tetragonal Tb3Cr3Ge2Te2 [No. 99] by r²SCAN (remark: 4f moments left out; the magnetic order is undecided) → net moment per formula unit 4.07 μB
hexagonal RbAu (rubidium auride) [No. 194] by r²SCAN → net moment per formula unit 0.00 μB
tetragonal NaHF2 (sodium hydrogen difluoride) [No. 122] by GGA-PBE → net moment per formula unit 0.00 μB
L12 PtNi3 by GGA-PBEsol → net moment per formula unit 2.58 μB